Calculations on SrMgSnSe4 in Fdd2 with revPBE+D3 yield a unit cell volume (Z = 32) of 6200 Å³.
With DFT (PBE), we obtain for rock-salt vanadium(III) nitride in #225 a volume of the unit cell (Z = 4) of 70.18 Å³.
Calculations on antifluorite potassium monoxide with optB88-vdW yield a unit-cell volume of 258.4 Å³ and a number of formula units Z of 4.
Calculations on Li2SrSiTe4 in #121 with DFT (r2SCAN) yield a unit cell volume of 484.6 Å³ and a number of formula units Z of 2.
Calculations on BaPbRuGe2 in I4mm with DFT (r2SCAN) yield a unit-cell volume (10 atoms) of 239.0 Å³ and a volume per atom of 23.90 Å³.
Calculations on LaY2Co2B2O3 in #139 with SOGGA yield a unit cell volume of 243.4 Å³ and a number of atoms in the cell of 20.
With vdW-DF3-opt2, we obtain for chalcopyrite CGSe a cell volume of 354.7 Å³, a number of atoms in the cell of 16 and a volume per atom of 22.17 Å³.
With DFT (r2SCAN), we obtain for ordered Cs1.5Rb0.5PbSi in #120 a conventional cell volume (64 atoms) of 2732 Å³.
With DFT (PBEsol), we obtain for wurtzite BP in P63mc a unit cell volume (4 atoms) of 46.17 Å³.
With TM, we obtain for Mg3HgSe2Te2 in #160 a volume of the unit cell (hexagonal axes) of 714.7 Å³ and a number of formula units Z of 3.
With DFT (PBEsol), we obtain for nickel monosilicide (NiSi) in #59 a volume of the unit cell (4 atoms) of 45.25 Å³.
Calculations on ordered NiGe0.5Si0.5 in #31 with DFT (PBE) yield a unit-cell volume of 103.8 Å³ and a number of atoms in the cell of 8.
With PET-MAD-S 1.6+D3(BJ) (machine-learned potential), we obtain for BeZn2Te3 in P3m1 a unit cell volume (Z = 1) of 156.4 Å³.
Calculations on ordered Ba0.5Ca0.5Se in #194 with DFT (PBEsol) yield a unit-cell volume (8 atoms) of 237.8 Å³ and a volume per atom of 29.73 Å³.
With r2SCAN0+SOC, we obtain for Zn4SSe2Te in #121 a cell volume V of 371.1 Å³ and a number of formula units Z of 2.
With PET-OMAD-S+D3(BJ) (machine-learned potential), we obtain for the sodium lutetium silver iodide Na2LuAgI6 in #225 a unit cell volume of 1522 Å³ and a number of atoms in the cell of 40.
With AM05, we obtain for the copper scandium gallium oxide Cu2ScGaO4 in #164 a unit-cell volume of 94.66 Å³ and a number of formula units Z of 1.
With DFT (PBE), we obtain for titanium(IV) oxide (TiO2) in #62 a volume of the unit cell of 204.6 Å³ and a number of atoms in the cell of 12.
With DFT (r2SCAN), we obtain for Pd2Au3In2 intermetallic in #12 a unit cell volume (Z = 2) of 246.8 Å³.
With SevenNet-0 (machine-learned potential), we obtain for RuNiGeSi in #99 a unit-cell volume of 50.81 Å³ and a number of formula units Z of 1.
Calculations on iron sesquioxide (Fe2O3) in #167 with DFT (PBEsol) (remark: doubtful: the run may have ended in a false, metastable or unconverged electronic or spin state) yield a volume of the unit cell (hexagonal axes) of 257.0 Å³ and a number of atoms in the cell of 30.
With DFT (PBEsol), we obtain for TaAu3 in Pmmn a volume of the unit cell of 135.2 Å³ and a number of formula units Z of 2.
With DFT (r2SCAN), we obtain for NbSeBr in #2 a unit cell volume (12 atoms) of 306.4 Å³.
Calculations on ordered Mg2Si0.5Ge0.5O4 in #82 with rigid-ion Morse (force field) yield a cell volume of 336.2 Å³ and a number of atoms in the cell of 28.
Calculations on Ir4Sb4TeSe3 in #146 with hybrid DFT (HSE06) yield a volume of the unit cell (hexagonal axes) of 732.5 Å³ and a number of formula units Z of 3.
With DFT (r2SCAN), we obtain for NiAuSn in Pnma a volume of the unit cell of 211.0 Å³ and a number of formula units Z of 4.
Calculations on ordered Si0.875Ge0.125 in #215 with DFT (PBEsol) yield a cell volume V of 162.8 Å³ and a number of atoms in the cell of 8.
With DFT (PBE), we obtain for tin(IV) oxide (SnO2) in #180 a conventional cell volume (Z = 3) of 209.1 Å³.
Calculations on HfTeSe in #156 with r2SCAN+rVV10 yield a volume of the unit cell of 84.27 Å³, a number of atoms in the cell of 3 and a volume per atom of 28.09 Å³.
Calculations on Cd2Zn3S2Se3 in #44 with hybrid DFT (HSE06) yield a unit cell volume of 479.4 Å³ and a number of formula units Z of 2.
With DFT (PBEsol), we obtain for HgBiAsSe in #160 a conventional cell volume (hexagonal axes, 12 atoms) of 385.3 Å³.
Calculations on calcite-type iron(III) borate with r2SCAN+U yield a volume of the conventional unit cell (hexagonal axes, 30 atoms) of 270.3 Å³.